crystal; space group; system; theory; remark; result
CdMn2Br6; C2/m, No. 12; sheet, 2 layers; DFT (LDA); -; surface electron affinity (EA) 4.46 eV
Ti3WN6; R3; -; DFT (r2SCAN); -; "crystallographic density Dx 6.42 g/cm³; atomisation energy per atom 6.25 eV/atom"
Ba2Mg12Sn7; P-3, No. 147; -; DFT (r2SCAN); -; mean atomic volume 26.5 Å³/atom
PtGe2; Pnnm; +3.6% uniaxial strain along [001]; BEEF-vdW; -; "density of states within about 0.2 eV of the Fermi energy 0.470 states/eV per atom; strain energy 2.452 meV atom⁻¹; uniaxial stress (tension positive) 0.996 GPa"
MnInCr2O6; P1, No. 1; -; r2SCAN+U; -; bulk modulus K 203 GPa
a-(TiO2)0.61(SiO2)0.39; -; -; r2SCAN+rVV10; a learned potential made the glass; mass density ρm 3.10 g/cm³
SrRh2SnBi; P4/nmm, No. 129; -; DFT (r2SCAN); -; "plasma frequency 3.79 eV; rms electron group velocity at EF 4.45 ×10⁵ m/s; ρ0λ product 16.4 ×10⁻¹⁶ Ω m²; ωp,min 2.83 eV; largest principal plasma frequency 4.18 eV; ρλ product along the best axis 13.5 ×10⁻¹⁶ Ω m²"
W2O3(PO4)2; Pnma, No. 62; Nb substituting for W, site 4c at 0.2 0.25 0.6; r2SCAN with HSE06 band edges; -; "ε(2+/+) − Ev 1.11 eV; Ec − ε(2+/+) 2.85 eV; ε(0/-) − Ev 1.51 eV; Ec − ε(0/-) 2.45 eV"
(001)-oriented HoPd5Si surface; P4/mmm, No. 123; -; DFT (r2SCAN); -; surface energy per unit area 1.85 J m-2
BaAgPuSe3; Cmcm, No. 63; -; r2SCAN+rVV10; -; mean atomic volume 27.4 Å³/atom
Au4Zn4Sn; I4/m, No. 87; -; DFT (r2SCAN); -; "reflectance at a wavelength of 450 nm 79 %; reflectance at a wavelength of 550 nm 82 %; reflectance at a wavelength of 633 nm 82 %; reflectance at a wavelength of 650 nm 82 %"
C4H4N6S2; C2/c, No. 15; -; r2SCAN+rVV10; -; "average atomic basin volume of carbon from Bader analysis 7.4 Å3; average atomic basin volume of hydrogen from Bader analysis 4.1 Å3; average atomic basin volume of nitrogen from Bader analysis 14.2 Å3; average atomic basin volume of sulfur from Bader analysis 24.4 Å3"